Simulation summary

CuNiCo₂ (#8)
functional: PBEsol
remark: another spin order may be lower
magnetic moment per formula unit: 3.79 μB

K2Co(SeO3)2 (C2/m)
functional: r2SCAN+U
remark: the magnetic order is undecided
magnetic moment: 3.00 μB per formula unit

CrMgF₇ (#74)
functional: r2SCAN+U
remark: the magnetic order is undecided
total spin moment per formula unit: 1.00 μB

Ti₂FeVMn₄N₂ (#139)
functional: r2SCAN
remark: doubtful; another spin order may be lower
magnetic moment: 12.09 μB per formula unit

VDyO₄ (#141)
functional: r2SCAN
remark: 4f moments left out
total magnetic moment: 0.00 μB/formula unit

PtFeNaO₄ (#14)
functional: r2SCAN+U
total magnetization: 0.00 μB per formula unit

UNI (#129)
functional: rVV10+SOC
net magnetic moment: 1.71 μB per formula unit

VMnSc₂O₆ (#146)
functional: r2SCAN+rVV10
remark: other calculations of this phase find no net moment
net moment: 6.0 μB/formula unit

Pb₂P₃O₁₀ (#8)
functional: r2SCAN
magnetic moment per formula unit: 0.00 μB

Pd₄VNb (#12)
functional: r2SCAN
magnetic moment per formula unit: 0.00 μB

VCaSb₂ (#160)
functional: PBEsol
remark: doubtful: it relaxed to a cell whose proportions differ from the given one's by over 8%; another spin order may be lower
total magnetization per formula unit: 1.44 μB

Cd₄MgS₅ (#82)
functional: r2SCAN
total spin moment: 0.00 μB/formula unit

AgTe₂Br (#5)
functional: r2SCAN+rVV10
total spin moment per formula unit: 0.00 μB

Fe11Co2Pd3 (Pm-3m)
functional: r2SCAN
magnetic moment: 37.41 μB per formula unit

Zn₃Pd₂Ba (#191)
functional: r2SCAN
magnetic moment: 0.00 μB per formula unit

Au3IrOF4 (Cmme)
functional: r2SCAN+rVV10
remark: the magnetic order is undecided
net magnetic moment: 0.86 μB per formula unit